* Rb$_{3}$Li$_{2}$PdF$_{9}$ (P$\bar{3}$m1, no. 164): r2SCAN shifted to the HSE06 gap index of refraction at 589 nm for light polarized perpendicular to the c-axis 1.58, refractive index along the c axis at 589 nm 1.60
* Sr$_{2}$La$_{3}$CoFe$_{4}$O$_{15}$ (R3m, no. 160): r2SCAN+U D(E$_{F}$) 0.042 per eV per atom
* ScLiO$_{2}$ (R$\bar{3}$m, no. 166): PBEsol+U (remark: doubtful: the cell is unstable against strain in DFT) elastic stiffness constant C$_{11}$ 221.0 GPa, elastic stiffness constant C$_{12}$ 59.87 GPa, elastic stiffness constant C$_{13}$ 46.97 GPa, elastic stiffness constant C$_{33}$ 296.4 GPa, elastic stiffness constant C$_{44}$ -16.43 GPa
* FeF2 (Pbca): r2SCAN+U total magnetic moment per atom 0.00 μ_B/atom; vs experiment: FeF2 (amorphous): saturation moment per atom = 1.3 μB (film, approximate; saturated at high field, below 21 K, magnetization)
* ScPdCuGe$_{2}$ (I$\bar{4}$m2, no. 119), -3.6% biaxial strain in the (001) plane: HISS lowest optical phonon frequency at Γ (imaginary shown as negative) 87.49 1/cm
* Ag2NbV2S6 (P-1): DFT-r2SCAN Ag-site V$_{zz}$ 11.8 ×10²¹ V/m², EFG asymmetry (Ag) 0.99, Nb-site V$_{zz}$ -4.23 ×10²¹ V/m², EFG asymmetry (Nb) 0.27, Nb quadrupolar coupling magnitude 32.7 MHz, highest Nb NQR frequency 5.42 MHz
* Sr4Ir4Ga2PbGe (I4mm): DFT-HSE06 calculated band gap 0.00 eV
* Gd$_{6}$NiTe$_{2}$ (P$\bar{6}$2m, no. 189): DFT-PBEsol mean atomic volume 26.0 Å^3/atom
* Ba3BiO (Pm-3m): r2SCAN+SOC (remark: doubtful) electronic density of states near the Fermi level (within about 0.4 eV) 0.590 states/eV per atom
* Ni$_{2}$Pd$_{2}$Au (Pmmn, no. 59), 2 + 2 superlattice: DFT-r2SCAN total magnetic moment per atom 0.43 μ_B/atom
* CaCuO$_{2}$ (Cmcm, no. 63), at 300 K: DFT-r2SCAN single-grain lattice thermal conductivity κ$_{l}$ (a axis, 100 nm grain) 4.2 W/m·K, lattice thermal conductivity along the b axis within a single 100 nm grain 4.3 W/m·K, κ$_{L}$ along c in a single 100 nm grain 7.7 W/m·K
* ScPd9In2 (P4/mmm): DFT-r2SCAN indium 5p occupation number per atom 1.9, In 5p-band center vs. E$_{F}$ (occupied states) -3.63 eV
* Sr$_{2}$Au$_{7}$In$_{2}$ (C2/m, no. 12): DFT-r2SCAN absorption cross section per unit volume of a small sphere in water from 400 to 700 nm 28 μm²/μm³, absorption cross section per unit volume of a small sphere in water from 700 to 1350 nm 4.3 μm²/μm³
* MgCd$_{2}$Se$_{3}$ (Imm2, no. 44): DFT-HSE06 mean atomic volume 28.0 Å^3/atom
* wurtzite AlN (P63mc), S on N's site next to interstitial N: PBE0 (remark: S_N–N_i(+4) has rearranged away from the named sites; S_N–N_i(+4) may not be converged; the host may rearrange around S_N–N_i(+2)) charge-state transition level (4+/2+) referenced to the VBM 1.04 eV
* CsNaCd2Sb2 (P-3m1): DFT-HSE06 lowest optical phonon frequency at Γ (imaginary shown as negative) 43.39 1/cm
* Mg3Zn3S2Se2Te2 (C2): r2SCAN+SOC hole effective mass (harmonic mean over directions) 0.393 m0, Mg$_{3}$SSeTe–Zn$_{3}$SSeTe mixing energy (Imm2 endmembers as reference) -11.85 meV atom⁻¹
* C5H9DyN2O8 (C222_1): r2SCAN+rVV10 hole effective mass along [001] 2.7 m0, m*$_{h}$,b 16 m0, a-axis hole mass m$_{h}$,a 22 m0
* Si (110)–RhSi interface, with interfacial Pd: r2SCAN with HSE06 band edges (remark: this method failed its lab check) Φ$_{Bn}$ 0.64 eV, Φ$_{Bp}$ 0.48 eV
* amorphous In67Ga17Al16 oxide: r2SCAN+rVV10 (remark: a learned potential made the glass) harmonic phonon specific heat at 100 K 0.173 J/g·K, harmonic phonon specific heat at 150 K 0.257 J/g·K, harmonic phonon specific heat at 200 K 0.322 J/g·K, harmonic phonon specific heat at 250 K 0.370 J/g·K, harmonic phonon specific heat at 300 K 0.406 J/g·K, harmonic phonon specific heat at 400 K 0.451 J/g·K
* MnAg$_{2}$Au$_{2}$ (C2/m, no. 12), double counting: fixed, bands: r2scan, kelvin: 600: r2SCAN+DMFT at 600 K with a fixed double counting spectral weight on magnetic ions normalised to the total at the poorer edge of the DMFT energy gap, assigned 0 if there is no gap or a broad band sets it 0.00 %, average long-lived magnetic moment of the Mn atoms from DMFT 3.86 μ_B
* Cd2GeSiAs4 (I-4), holes: r2SCAN + spin-orbit coupling (remark: The undoped crystal's own electrons and holes change the coefficient by 10 μV/K or more up to 10¹⁸ per cm³ at 900 K, and the second set's often at heavier doping and lower temperature too. Those values hang on the gap, and on giving electrons and holes the same relaxation time. r2SCAN usually makes a gap too narrow. HSE06 gives these bands a gap of 1.01 eV) absolute Seebeck coefficient S(T = 900 K) at doping level N = 1e+18 cm⁻³ 346 μV K⁻¹, absolute Seebeck coefficient S(T = 900 K) at doping level N = 1e+19 cm⁻³ 431 μV K⁻¹, absolute Seebeck coefficient S(T = 900 K) at doping level N = 1e+20 cm⁻³ 256 μV K⁻¹, absolute Seebeck coefficient S(T = 900 K) at doping level N = 1e+21 cm⁻³ 118 μV K⁻¹
* Ga2Al2Te3Se3 (Cm), on the lattice of Ga2Al2Te3S3: r2SCAN+rVV10 lowest optical phonon frequency at Γ (imaginary shown as negative) 39.70 1/cm
* monoclinic CuNb$_{2}$O$_{6}$: DFT-r2SCAN isochoric specific heat capacity (298 K) 0.489 J/g·K
* C$_{14}$H$_{16}$CuN$_{6}$S$_{2}$ (Cmc2$_{1}$, no. 36): r2SCAN+rVV10 elastic constant C$_{11}$ 42.8 GPa, elastic constant C$_{12}$ 7.0 GPa, elastic constant C$_{13}$ 11.3 GPa, elastic constant C$_{22}$ 18.7 GPa, elastic constant C$_{23}$ 7.5 GPa, elastic constant C$_{33}$ 16.6 GPa
* Cs$_{2}$ZnTe (Fm$\bar{3}$m, no. 225): r2SCAN+rVV10 formation energy from the elements -0.66 eV per atom
* AlGaP$_{2}$Te$_{4}$Se$_{4}$ (P1, no. 1), +1% uniaxial strain along [100]: GLLB-SC hole effective mass (harmonic mean over directions) 0.788 m0
* MgZn$_{4}$Sn (F$\bar{4}$3m, no. 216): DFT-r2SCAN zinc 3d occupation number per atom 10, Zn 3d-band center vs. E$_{F}$ (occupied states) -7.99 eV, tin 5s occupation number per atom 1.9, Sn 5s-band center vs. E$_{F}$ (occupied states) -7.42 eV, tin 5p occupation number per atom 3.6, Sn 5p-band center vs. E$_{F}$ (occupied states) -3.90 eV
* BaYCu$_{2}$Ga$_{2}$ (P$\bar{3}$m1, no. 164), +1.2% uniaxial strain along [1-100]: DFT-PBEsol mean atomic volume 22.1 Å^3/atom
* Na2Ag3Zn (R-3m): DFT-r2SCAN silver 4d occupation number per atom 9.9, Ag 4d-band center vs. E$_{F}$ (occupied states) -4.89 eV, zinc 3d occupation number per atom 10, Zn 3d-band center vs. E$_{F}$ (occupied states) -7.51 eV
* Hf$_{2}$Cr$_{3}$Fe (C2/m, no. 12): DFT-r2SCAN minimum Cr–Cr interatomic distance 2.47 Å, minimum Cr–Fe interatomic distance 2.48 Å, minimum Hf–Fe interatomic distance 2.87 Å
* ZnSe, -1.5% uniaxial strain along [001]: SOGGA lowest optical phonon frequency at Γ (imaginary shown as negative) 213.6 1/cm